Simulation summary

With DFT (r2SCAN), we obtain for monoclinic Sr-Ca-Au-Zn compound SrCaAuZn3 (space group Cm) (remark: doubtful: the cell and its end members may not have kept one structure) a mixing enthalpy with respect to Cm Ca2AuZn3 and Cm Sr2AuZn3 of 16.16 meV per atom.